Simulation summary

With DFT (LDA), we obtain for Zr₃GeN (space group Cmcm) a unit-cell volume (Z = 4) of 322.0 Å³. With MACE-MPA-0 (machine-learned potential), we obtain for Pb₂Ba₂As₂O (space group I4/mmm) a volume of the conventional unit cell of 416.4 Å³ and a number of atoms in the cell of 14. Calculations on Sr₂As₃P₃ (space group Cm) with DFT (r2SCAN) yield a unit-cell volume of 383.0 Å³, a number of formula units Z of 2 and a volume per atom of 23.94 Å³. With DFT (PBEsol), we obtain for manganese disilicide (space group Fm3̄m) a conventional cell volume (12 atoms) of 161.4 Å³. Calculations on MnNiAs (space group P-62m) with DFT (r2SCAN) yield a unit cell volume (Z = 3) of 123.2 Å³ and a volume per atom of 13.69 Å³. With DFT (r2SCAN), we obtain for Co₂MnSc₆ (space group Immm) a volume of the conventional unit cell (Z = 4) of 713.2 Å³ and a volume per atom of 19.81 Å³. With hybrid DFT (HSE06), we obtain for CuLuO₂ (space group R3̄m) a volume of the conventional unit cell (hexagonal axes, Z = 3) of 176.1 Å³. Calculations on CsAuZnTe2 (space group Cmme) with hybrid DFT (HSE06) yield a cell volume (20 atoms) of 719.1 Å³. Calculations on Ba2AuAs (space group Fm-3m) with DFT (PBEsol) yield a conventional cell volume (16 atoms) of 481.4 Å³. Calculations on MgCd7SeTe7 (space group Pmm2) with SevenNet-0 (machine-learned potential) yield a conventional cell volume of 563.1 Å³, a number of formula units Z of 1 and a volume per atom of 35.19 Å³. Calculations on Cu3GeO5 (space group P-1) with DFT (r2SCAN) yield a conventional cell volume (Z = 2) of 187.0 Å³ and a volume per atom of 10.39 Å³. Calculations on K2SiAs2 (space group Ibam) with HSEsol yield a unit cell volume of 577.2 Å³, a number of formula units Z of 4 and a volume per atom of 28.86 Å³. With DFT (PBEsol), we obtain for Li3Mg5 (space group Im-3m) a unit cell volume (16 atoms) of 329.7 Å³. Calculations on Mo₂V₁₂SiGe (space group Fm3̄) with PET-OMat-S (machine-learned potential) yield a conventional cell volume (64 atoms) of 878.5 Å³ and a volume per atom of 13.73 Å³. With DFT (LDA), we obtain for LaTaPO (space group P4/nmm) a cell volume (Z = 2) of 142.5 Å³. Calculations on ordered Ta₀.₅Nb₀.₅N (space group Cm) with MACE-MPA-0 (machine-learned potential) yield a volume of the conventional unit cell of 174.6 Å³ and a number of atoms in the cell of 16. With r2SCAN+rVV10, we obtain for silicon dioxide (space group P1̄) a unit-cell volume (48 atoms) of 808.3 Å³. With r2SCAN+U+rVV10, we obtain for NiLaB₃O₇ (space group Cmme) a unit cell volume of 434.9 Å³ and a number of formula units Z of 4. Calculations on orthorhombic palladium disulfide with r2SCAN+rVV10 yield a volume of the conventional unit cell of 228.8 Å³, a number of formula units Z of 4 and a volume per atom of 19.07 Å³. With DFT (LDA), we obtain for Ga₃AlP₂Sb₂ (space group Pm) a volume of the conventional unit cell (8 atoms) of 188.4 Å³ and a volume per atom of 23.55 Å³. With r2SCAN+rVV10, we obtain for K₄Bi₂Si₂O₁₃C₂ (space group R3̄m) a unit cell volume (hexagonal axes) of 1061 Å³ and a number of formula units Z of 3. Calculations on AgBC4P4 (space group P-43m) with MS0 yield a conventional cell volume of 274.6 Å³, a number of atoms in the cell of 10 and a volume per atom of 27.46 Å³. Calculations on molybdenum diarsenide (space group C2/m) with DFT (PBEsol) yield a conventional cell volume of 198.7 Å³ and a number of formula units Z of 4. Calculations on CaSeS (space group Cc) with DFT (PBE) yield a unit-cell volume (Z = 4) of 293.6 Å³.